First-principles data

## Ti5TaC5 (P-1), neutral C vacancy (site 3 of 3), 33-atom cell
r2SCAN meta-GGA results
density of electronic states g(E) within roughly 0.4 eV on either side of the Fermi level: 0.349 states/eV per atom

## Pt2GeSi (Pmc21, #26)
MACE-MPA-0 (machine-learned potential) results
formation energy per atom: -0.57 eV atom⁻¹

## intermetallic Ru2NiAl2 (I4mm, #107)
HISS results
V/N: 12.6 Å^3/atom

## intermetallic Mg2Pt2In (Immm, #71)
r2SCAN meta-GGA results
Pt–Pt nearest-neighbor distance: 2.61 Å
minimum platinum–indium bond distance d_min: 2.67 Å
minimum magnesium–platinum bond distance d_min: 2.75 Å

## indium sulphide (In2S3) (Cm, #8)
r²SCAN and r²SCAN+rVV10 results
RI for light linearly polarised in the direction θ = 1° (from z), φ = 180° (from x): 2.467
na: 2.675
index of refraction for b-polarized light: 2.704
experiment: In2S3 (γ, P-3m1): refractive index = 2.84 (300 K, Sb-doped)

## MgCdSi2As4 (I-4, #82), holes
HSE06 + spin-orbit coupling results
thermoelectric power (TEP) at 900 K with doping of 1e+18 per cubic centimetre: 688 μV/K
thermoelectric power (TEP) at 900 K with doping of 1e+19 per cubic centimetre: 491 μV/K
thermoelectric power (TEP) at 900 K with doping of 1e+20 per cubic centimetre: 305 μV/K
thermoelectric power (TEP) at 900 K with doping of 1e+21 per cubic centimetre: 146 μV/K

## Rh2CuAl3 (P4/mmm)
r2SCAN meta-GGA results
abs. cross section per particle volume (small sphere in water, 400–700 nm): 21 μm²/μm³
abs. cross section per particle volume (small sphere in water, 700–1350 nm): 4.0 μm²/μm³

## magnesium chromium indium selenide (MgCrIn4Se8) (R3m, #160)
PET-OMat-S (machine-learned potential) results
compression modulus: 49 GPa